## trigonal Y2H2Se in No. 164
r²SCAN results
volume of the conventional unit cell (Z = 1): 82.80 Å³

## TiVC in R-3m
r²SCAN results
volume of the conventional unit cell (hexagonal axes, 18 atoms): 214.4 Å³
volume per atom: 11.91 Å³

## monoclinic BeCu2SiTeSe3 in No. 7
HSEsol results
cell volume V (Z = 2): 328.6 Å³

## tetragonal TiLaGe in No. 129
PET-OMat-S (machine-learned potential) results
volume of the conventional unit cell (6 atoms): 144.7 Å³
volume per atom: 24.11 Å³

## tetragonal germania in No. 96
PET-OMat-S (machine-learned potential) results
unit cell volume (Z = 4): 188.9 Å³
volume per atom: 15.74 Å³

## hexagonal cesium copper tribromide in No. 194
MS2 results
unit cell volume (10 atoms): 309.6 Å³

## SnCdSe2 in R-3m
PET-OMat-S (machine-learned potential) results
unit cell volume (hexagonal axes): 310.5 Å³
number of formula units Z: 3

## Co3Au3Sn2 in Amm2
PET-OMat-S (machine-learned potential) results
remark: doubtful: it relaxed to a cell whose proportions differ from the given one's by over 8%
cell volume V (16 atoms): 278.0 Å³

## monoclinic CuTe2I in No. 14
GGA-PBE results
volume of the conventional unit cell (Z = 4): 564.8 Å³
volume per atom: 35.30 Å³

## tetragonal VNF in No. 123
r²SCAN results
unit cell volume (3 atoms): 29.94 Å³
volume per atom: 9.980 Å³

## hexagonal Al3Ga2AgMg3 in No. 189
GGA-PBEsol results
unit cell volume: 163.8 Å³
number of formula units Z: 1

## ScTaO4 in C2/c
HSE03 results
unit cell volume: 264.3 Å³
number of formula units Z: 4
volume per atom: 11.01 Å³

## Rb3Ta5O14 in P-62m
r²SCAN results
unit cell volume: 326.5 Å³
number of formula units Z: 1
volume per atom: 14.84 Å³

## rhombohedral GaRh5Gd in No. 148
PBE+U results
volume of the conventional unit cell (hexagonal axes): 700.1 Å³
number of atoms in the cell: 42

## tetragonal MgCsSb in No. 129
PET-OMat-S+D3(BJ) (machine-learned potential) results
cell volume V (6 atoms): 211.4 Å³

## CaPbSb2Br4 in P3m1
r2SCAN+rVV10 results
unit cell volume (8 atoms): 273.8 Å³

## tetragonal Bi2LaO4Cl in No. 123
r²SCAN results
cell volume (8 atoms): 143.1 Å³
volume per atom: 17.89 Å³

## NdMn2Ge2 in I4/mmm
r²SCAN results
unit-cell volume: 189.9 Å³
number of formula units Z: 2

## MgPb3S3Se in R3m
GGA-PBEsol results
cell volume V (hexagonal axes, Z = 3): 582.5 Å³

## PbCdSe2 in P3m1
r²SCAN results
volume of the unit cell (4 atoms): 134.9 Å³
volume per atom: 33.73 Å³

## trigonal NbV5C3N3 in No. 156
GFN1-xTB (tight binding) results
volume of the unit cell (Z = 1): 99.79 Å³

## tetragonal Ga2PN in No. 115
MACE-MPA-0 (machine-learned potential) results
volume of the conventional unit cell (4 atoms): 64.38 Å³
volume per atom: 16.10 Å³

## zircon-type erbium orthovanadate
r²SCAN results
cell volume V (24 atoms): 310.6 Å³

## hexagonal Ag2Pd3Sr in No. 191
MACE-MPA-0 (machine-learned potential) results
cell volume (Z = 1): 121.6 Å³

## PtNi2Al in I-4m2
r²SCAN results
remark: doubtful
volume of the unit cell: 99.21 Å³
number of formula units Z: 2

## rhombohedral Zr2N in No. 166
OFR2 results
unit cell volume (hexagonal axes): 145.0 Å³
number of atoms in the cell: 9

## hexagonal Ag3Ca3SbPAs in No. 174
GGA-PBEsol results
unit cell volume: 190.9 Å³
number of atoms in the cell: 9

## trigonal AcSr2N2 in No. 164
r2SCAN+rVV10 results
volume of the unit cell: 131.1 Å³
number of atoms in the cell: 5
volume per atom: 26.21 Å³

## monoclinic Al4YScN6 in No. 8
rev-vdW-DF2 results
volume of the unit cell (Z = 2): 291.3 Å³

## RbAuCl4 in P21/c
optB88-vdW results
unit-cell volume (24 atoms): 700.3 Å³

## Y16RhSi31 in Fmm2
r²SCAN results
unit-cell volume (192 atoms): 3675 Å³

## hexagonal Ru36La12Si23C in No. 187
r²SCAN results
unit cell volume (72 atoms): 1189 Å³